Computed values

formula; space group; functional; result
Al2Cs2P2S; C2/m; DFT-PBEsol; "volume of the conventional unit cell 380.6 Å³; number of formula units Z 2; volume per atom 27.19 Å³"
TaMoSi3C5; P3m1; SCAN+rVV10; "unit cell volume 114.9 Å³; number of formula units Z 1; volume per atom 11.49 Å³"
GePdSiV; Pm; PET-OMat-S (machine-learned potential); "cell volume 121.3 Å³; number of formula units Z 2"
Mg2Se3TeZn2; Cm; PET-OMAD-S (machine-learned potential); "volume of the unit cell 411.1 Å³; number of formula units Z 2"